Q: What does r²SCAN+rVV10 give for the (011) surface of Hg3Te2Se (Imm2) (ending in half a plane of Hg over Te)?
A: The workfunction is 5.49 eV.

Task: estimate the r²SCAN result for the ZrTiInN(101̄1) surface (P3̄m1) (half a layer of N termination above In).
Answer: workfunction 3.89 eV

Q: What does r²SCAN give for the (210) surface of CsCl-type GdCd (Pm-3m)?
A: The workfunction is 3.37 eV.

Q: What does r²SCAN give for the CaFe₂Si₂(001) surface (I4/mmm) (Si termination above 2 Fe)?
A: The workfunction is 4.75 eV.

Task: estimate the r²SCAN result for the Hf₄NbGe₄(100) surface (Pnma).
Answer: workfunction 3.58 eV

Q: What does PBEsol give for the LaRh₂P₂(100) surface (P4/nmm) (12.5-Å-thick slab)?
A: The workfunction is 3.96 eV.

Q: What does r²SCAN give for the SrPd₃P₂(112̄) surface (C2/m)?
A: The workfunction is 3.76 eV.

Task: estimate the r²SCAN result for the (01-18) surface of Li5MgIn2 (R-3m).
Answer: workfunction 3.64 eV

Task: estimate the r²SCAN result for the Li₁₃Sn₅(0001) surface (P3̄m1) (half a layer of Li termination above Li and Sn).
Answer: workfunction 2.45 eV

Q: What does r²SCAN give for the Sc₂W₄Si₃C₃(132̄) surface (C2/m)?
A: The workfunction is 4.04 eV.

Task: estimate the r²SCAN result for the WBe₂(110) surface (I4/mmm).
Answer: workfunction 4.31 eV

Q: What does SOGGA give for the Ti₆Sn₂O(0001) surface (P3̄m1) (14.2-Å-thick slab)?
A: The workfunction is 4.32 eV.

Task: estimate the r²SCAN result for the Zr₅Sb₃S(0001) surface (P6₃/mcm) (half a layer of Zr₂S termination above Zr₃Sb₃).
Answer: workfunction 3.38 eV

Task: estimate the N12 result for the (10-11) surface of Hf4C3 (R-3m) (14.1 Å film).
Answer: workfunction 3.98 eV

Q: What does r²SCAN give for the Sc₄ZrN₅(011) surface (Immm) (N termination above Zr)?
A: The workfunction is 3.83 eV.

Task: estimate the r²SCAN result for the (22-1) surface of Ag2Au2In (C2/c).
Answer: workfunction 4.52 eV

Task: estimate the r²SCAN result for the TiWB(101) surface (Cmcm).
Answer: workfunction 4.66 eV

Q: What does PBEsol give for the Heusler ZrCo₂Al(110) surface (4.2-Å-thick slab)?
A: The workfunction is 3.98 eV.

Task: estimate the r²SCAN+rVV10 result for the ordered In₀.₇₅Al₀.₂₅Sb(101) surface (I4̄2m) (In termination above Sb).
Answer: workfunction 4.77 eV

Task: estimate the r²SCAN result for the Ta₃W(010) surface (Cmcm) (Ta₃W termination above Ta₃W).
Answer: workfunction 4.80 eV

Q: What does r²SCAN give for the (10-11) surface of Sc4RhPt2Zn (R-3m) (ending in Zn over Sc)?
A: The workfunction is 3.56 eV.

Task: estimate the r²SCAN result for the (10-10) surface of V4Au2CN (P-3m1) (5.0 Å film) (remark: doubtful).
Answer: workfunction 3.73 eV

Q: What does r²SCAN+rVV10 give for the (010) surface of Sc2BiTe (Pbcm)?
A: The workfunction is 4.18 eV.

Task: estimate the r²SCAN result for the WRu₃(110) surface (Pm3̄m) (WRu termination above 2 Ru).
Answer: workfunction 4.41 eV